| Formula | Space group | Theory | Refractive index | Linear birefringence |
|---|---|---|---|---|
| orthorhombic perovskite NaPaO<sub>3</sub> | - | r2SCAN, of the electrons alone, at long wavelengths | 2.042 | 0.015 |
| orthorhombic Cs<sub>2</sub>OsO<sub>4</sub>F<sub>2</sub> | Cmc2<sub>1</sub> | r2SCAN, of the electrons alone, at long wavelengths | 1.640 | 0.042 |
| triclinic HgVO<sub>3</sub> | P-1 | r2SCAN, of the electrons alone, at long wavelengths | 2.373 | 0.454 |
| LuZnF5 | Cm | r2SCAN, of the electrons alone, at long wavelengths | 1.513 | 0.029 |
| tetragonal HgCdGeTe<sub>4</sub> | I-4 | r2SCAN, of the electrons alone | 3.354 | 0.018 |
| cubic CsSnCl<sub>3</sub> | - | r2SCAN, of the electrons alone | 2.214 | 0.000 |
| Li2HgO2 | I4/mmm | r2SCAN, of the electrons alone, at long wavelengths | 1.833 | 0.279 |
| trigonal NaLi<sub>3</sub>Zr<sub>2</sub>N<sub>4</sub> | P-3m1 | r2SCAN, of the electrons alone, at long wavelengths | 2.598 | 0.409 |